hexagonal HgO was studied in PBE+D4, where its volume of the unit cell (6 atoms) equals 102.1 Å³.
Within DFT-PBE, cubic Li₃Sb in Pm3̄n is found to have a volume of the conventional unit cell of 143.7 Å³ and a number of formula units Z of 2.
Cs3Na3As2 in R-3m was studied in N12-SX, where its conventional cell volume (hexagonal axes, 24 atoms) equals 956.6 Å³.
monoclinic Rb₂C₃O₇ in P2₁ was studied in DFT-r2SCAN, where its cell volume V (24 atoms) equals 420.5 Å³.
SiTa in I-4m2 was studied in DFT-r2SCAN, where its unit cell volume (4 atoms) equals 66.82 Å³ and its volume per atom equals 16.71 Å³.
Within r²SCAN+rVV10, Rb2NbI2Cl4 in Fmmm is found to have a conventional cell volume of 1176 Å³ and a number of formula units Z of 4.
trigonal Au₂YAs₂ in P3̄m1 was studied in optB88-vdW, where its unit-cell volume equals 110.7 Å³ and its number of atoms in the cell equals 5.
Within DFT-r2SCAN, Pt4Se3S in I-42m is found to have a cell volume of 334.1 Å³ and a number of atoms in the cell of 16.
Within DFT (LDA), tetragonal ZrSi₂Ge₃ in I4̄m2 is found to have a unit cell volume of 278.3 Å³, a number of formula units Z of 2 and a volume per atom of 23.19 Å³.
Within MS-PBEl, orthorhombic Mg₂GeO₄ in Pbam is found to have a conventional cell volume of 138.9 Å³ and a number of atoms in the cell of 14.
monoclinic Ga₄Au₂Sc₃ in C2/m was studied in PBEsol+D3(BJ)-ATM, where its volume of the conventional unit cell (18 atoms) equals 307.7 Å³.
orthorhombic Co₂MoHf₃Ge₃ in Amm2 was studied in DFT-r2SCAN, where its unit cell volume equals 281.4 Å³ and its number of formula units Z equals 2.
Within DFT-PBE, orthorhombic ordered In₀.₆₂₅Ga₀.₁₂₅Al₀.₂₅P in Fmm2 is found to have a unit cell volume (64 atoms) of 1572 Å³.
orthorhombic GaMg₂Ca₃ in Cmmm was studied in DFT-r2SCAN, where its unit cell volume (Z = 4) equals 684.0 Å³.
Within r²SCAN+D4, monoclinic NbSeBr₃ in P2/c is found to have a conventional cell volume (20 atoms) of 581.2 Å³ and a volume per atom of 29.06 Å³.
Within r²SCAN+rVV10, rhombohedral ordered Mg₀.₂Cd₀.₄Zn₀.₄O in R3m is found to have a cell volume (hexagonal axes, 30 atoms) of 399.5 Å³.